Simulation summary

Pd2InGa5 (Immm) by r2SCAN => free-carrier plasma energy without interband screening 6.44 eV, lowest bare plasma energy over all polarisations 4.54 eV, lowest plasmon excitation energy 14.10 eV, plasmonic figure of merit −ε′/ε″ at 633 nm 0.61, α_s (opaque sample) 27 %, visible light transmittance of a 10 nm film 17 %
Sr3ZnAl3 (C2/m) by r2SCAN => free-carrier plasma energy without interband screening 2.97 eV, lowest bare plasma energy over all polarisations 1.62 eV, lowest plasmon excitation energy 10.76 eV, plasmonic figure of merit −ε′/ε″ at 633 nm 0.12, α_s (opaque sample) 45 %, visible light transmittance of a 10 nm film 31 %
La2NiAl6Si4 (R-3m) by r2SCAN => free-carrier plasma energy without interband screening 3.37 eV, lowest bare plasma energy over all polarisations 2.03 eV, lowest plasmon excitation energy 14.74 eV, α_s (opaque sample) 50 %, visible light transmittance of a 10 nm film 26 %, spectral width of the indefinite-permittivity range 0.00 eV
AcHg2Al2 (P4/nmm) by r2SCAN => free-carrier plasma energy without interband screening 4.72 eV, lowest bare plasma energy over all polarisations 3.78 eV, lowest plasmon excitation energy 10.59 eV, α_s (opaque sample) 40 %, visible light transmittance of a 10 nm film 18 %, spectral width of the indefinite-permittivity range 0.00 eV
LaPt2GaAl (P4/nmm) by r2SCAN => free-carrier plasma energy without interband screening 4.67 eV, lowest bare plasma energy over all polarisations 2.53 eV, plasmonic figure of merit −ε′/ε″ at 633 nm 0.55, α_s (opaque sample) 37 %, visible light transmittance of a 10 nm film 35 %, average interband contribution to Im(ε) in the 800–2500 nm range 36
Zr2Au3Zn3 (R3m) by r2SCAN => free-carrier plasma energy without interband screening 3.98 eV, lowest bare plasma energy over all polarisations 3.78 eV, lowest plasmon excitation energy 13.25 eV, α_s (opaque sample) 44 %, visible light transmittance of a 10 nm film 26 %, spectral width of the indefinite-permittivity range 0.00 eV
YMg2Al (P4/mmm) by r2SCAN => free-carrier plasma energy without interband screening 4.84 eV, lowest bare plasma energy over all polarisations 4.20 eV, lowest plasmon excitation energy 12.61 eV, α_s (opaque sample) 39 %, visible light transmittance of a 10 nm film 26 %, spectral width of the indefinite-permittivity range 0.00 eV
VMoB3 (Cmcm) by r2SCAN => free-carrier plasma energy without interband screening 5.18 eV, lowest bare plasma energy over all polarisations 3.65 eV, plasmonic figure of merit −ε′/ε″ at 633 nm 0.15, α_s (opaque sample) 34 %, visible light transmittance of a 10 nm film 19 %, spectral width of the indefinite-permittivity range 0.00 eV
Ti3NbIr (P-1) by r2SCAN => free-carrier plasma energy without interband screening 3.23 eV, lowest bare plasma energy over all polarisations 2.81 eV, lowest plasmon excitation energy 13.39 eV, plasmonic figure of merit −ε′/ε″ at 633 nm 0.06, α_s (opaque sample) 38 %, visible light transmittance of a 10 nm film 17 %
La8CoRu2 (C2/m) by r2SCAN => free-carrier plasma energy without interband screening 2.05 eV, lowest bare plasma energy over all polarisations 1.74 eV, lowest plasmon excitation energy 10.56 eV, plasmonic figure of merit −ε′/ε″ at 633 nm 0.26, α_s (opaque sample) 39 %, visible light transmittance of a 10 nm film 25 %
Au6ZnGa2 (C2/m) by r2SCAN => free-carrier plasma energy without interband screening 6.02 eV, lowest bare plasma energy over all polarisations 5.26 eV, lowest plasmon excitation energy 11.10 eV, plasmonic figure of merit −ε′/ε″ at 633 nm 1.4, α_s (opaque sample) 22 %, visible light transmittance of a 10 nm film 25 %
TlMnSeF2 (P4/mmm) by r2SCAN => free-carrier plasma energy without interband screening 5.13 eV, lowest bare plasma energy over all polarisations 0.15 eV, lowest plasmon excitation energy 3.62 eV, interband absorption onset energy 0.75 eV, width Δ(ħω) of the transparency band above the plasmon 0.00 eV, α_s (opaque sample) 49 %
CaMgBi (I4/mmm) by r2SCAN+rVV10 => free-carrier plasma energy without interband screening 1.95 eV, lowest bare plasma energy over all polarisations 1.88 eV, lowest plasmon excitation energy 12.43 eV, interband absorption onset energy 0.77 eV, α_s (opaque sample) 56 %, visible light transmittance of a 10 nm film 25 %
AlB2-type CaGa2 (P6/mmm) by r2SCAN => free-carrier plasma energy without interband screening 4.50 eV, lowest bare plasma energy over all polarisations 4.34 eV, lowest plasmon excitation energy 13.06 eV, α_s (opaque sample) 50 %, visible light transmittance of a 10 nm film 29 %, spectral width of the indefinite-permittivity range 0.00 eV
U2Ni21B6 (Fm-3m) by r2SCAN => free-carrier plasma energy without interband screening 2.40 eV, plasmonic figure of merit −ε′/ε″ at 633 nm 0.09, α_s (opaque sample) 39 %, visible light transmittance of a 10 nm film 19 %, average interband contribution to Im(ε) in the 800–2500 nm range 52
Zr9Ta4Pt (P6_3/mmc) by r2SCAN => free-carrier plasma energy without interband screening 1.86 eV, lowest bare plasma energy over all polarisations 1.61 eV, lowest plasmon excitation energy 17.54 eV, plasmonic figure of merit −ε′/ε″ at 633 nm 0.25, α_s (opaque sample) 36 %, visible light transmittance of a 10 nm film 23 %
K4Y3ThS8 (R-3m) by r2SCAN+rVV10 => free-carrier plasma energy without interband screening 2.01 eV, lowest bare plasma energy over all polarisations 1.72 eV, lowest plasmon excitation energy 0.90 eV, interband absorption onset energy 1.37 eV, width Δ(ħω) of the transparency band above the plasmon 0.47 eV, α_s (opaque sample) 83 %
In6SnBi2 (C2/m) by r2SCAN+rVV10 => free-carrier plasma energy without interband screening 5.98 eV, lowest bare plasma energy over all polarisations 5.13 eV, lowest plasmon excitation energy 11.71 eV, plasmonic figure of merit −ε′/ε″ at 633 nm 1.2, α_s (opaque sample) 19 %, visible light transmittance of a 10 nm film 14 %
Ho3Cu4Sn4 (Immm) by r2SCAN => free-carrier plasma energy without interband screening 3.20 eV, lowest bare plasma energy over all polarisations 2.53 eV, lowest plasmon excitation energy 14.35 eV, α_s (opaque sample) 49 %, visible light transmittance of a 10 nm film 24 %, spectral width of the indefinite-permittivity range 0.00 eV
Nb12WAl3 (Pmmm) by r2SCAN => free-carrier plasma energy without interband screening 2.98 eV, lowest bare plasma energy over all polarisations 2.78 eV, lowest plasmon excitation energy 20.30 eV, plasmonic figure of merit −ε′/ε″ at 633 nm 0.23, α_s (opaque sample) 34 %, visible light transmittance of a 10 nm film 16 %
Sc2Ag (I4/mmm) by r2SCAN => free-carrier plasma energy without interband screening 3.77 eV, lowest bare plasma energy over all polarisations 2.41 eV, lowest plasmon excitation energy 11.74 eV, plasmonic figure of merit −ε′/ε″ at 633 nm 0.04, α_s (opaque sample) 46 %, visible light transmittance of a 10 nm film 30 %
ZrVW (Imma) by r2SCAN => free-carrier plasma energy without interband screening 4.03 eV, lowest bare plasma energy over all polarisations 3.47 eV, lowest plasmon excitation energy 10.01 eV, α_s (opaque sample) 37 %, visible light transmittance of a 10 nm film 12 %, spectral width of the indefinite-permittivity range 0.00 eV
Y3Pd8Au (R3m) by r2SCAN => free-carrier plasma energy without interband screening 3.17 eV, lowest bare plasma energy over all polarisations 2.87 eV, lowest plasmon excitation energy 9.36 eV, α_s (opaque sample) 41 %, visible light transmittance of a 10 nm film 21 %, spectral width of the indefinite-permittivity range 0.00 eV
SrPtGe (P2_13) by r2SCAN => free-carrier plasma energy without interband screening 2.72 eV, lowest plasmon excitation energy 12.15 eV, α_s (opaque sample) 50 %, visible light transmittance of a 10 nm film 30 %, average interband contribution to Im(ε) in the 800–2500 nm range 23